Simulation summary

HISS+SOC predicts that TiAl3 (Pm-3m) (on the lattice of TiRu3) has a frequency of the lowest Γ-point optical mode (negative values denote imaginary frequencies) of 332.1 cm-1. PBEsol gives B4N3P (Cm) a frequency of the lowest Γ-point optical mode (negative values denote imaginary frequencies) of 300.4 cm-1. PET-OMat-S (machine-learned potential) gives Mo6RhAg (Pm-3) a frequency of the lowest Γ-point optical mode (negative values denote imaginary frequencies) of 89.55 cm-1. PBEsol predicts that AgRhSe2 (R3m) has a frequency of the lowest Γ-point optical mode (negative values denote imaginary frequencies) of 45.28 cm-1. LDA predicts that AlB2-type scandium diboride has a frequency of the lowest Γ-point optical mode (negative values denote imaginary frequencies) of 432.0 cm-1. LDA predicts that aluminum chloride (R-3) (under 4.5 GPa) has a frequency of the lowest Γ-point optical mode (negative values denote imaginary frequencies) of 138.5 cm-1. BEEF-vdW predicts that CdTl4P4S (R3m) (at 1.5 GPa) has a frequency of the lowest Γ-point optical mode (negative values denote imaginary frequencies) of 22.87 cm-1. r2SCAN predicts that In3AlP3Sb (Cm) has a frequency of the lowest Γ-point optical mode (negative values denote imaginary frequencies) of 40.47 cm-1. PET-OMat-S (machine-learned potential) gives Ru2Ti2CN (Pm) a frequency of the lowest Γ-point optical mode (negative values denote imaginary frequencies) of 152.1 cm-1. PET-OMat-S (machine-learned potential) gives Au8Sn (I4/mmm) (with the lattice vectors of Pt8Sn) a frequency of the lowest Γ-point optical mode (negative values denote imaginary frequencies) of 73.06 cm-1. HSE06 predicts that 4H-silver (ε_[11-20] = +2.4%, uniaxial) has a frequency of the lowest Γ-point optical mode (negative values denote imaginary frequencies) of 42.23 cm-1. HSE06 gives MgHgZnSe3 (P3m1) (under biaxial strain of -2% in the (11-20) plane) a frequency of the lowest Γ-point optical mode (negative values denote imaginary frequencies) of 29.48 cm-1. MACE-MPA-0 (machine-learned potential) predicts that SrLi2SiTe4 (I-42m) has a frequency of the lowest Γ-point optical mode (negative values denote imaginary frequencies) of 38.98 cm-1. PBEsol predicts that InGaSSe2 (Cc) ((010) plane strained biaxially by -1.5%, remaining dimensions unchanged) has a frequency of the lowest Γ-point optical mode (negative values denote imaginary frequencies) of 45.92 cm-1. MACE-MPA-0 (machine-learned potential) predicts that Nb4Ru2Mo3 (P-3m1) has a frequency of the lowest Γ-point optical mode (negative values denote imaginary frequencies) of 120.2 cm-1. r2SCAN gives HfCrN (P4/nmm) (remark: doubtful) a frequency of the lowest Γ-point optical mode (negative values denote imaginary frequencies) of 103.3 cm-1.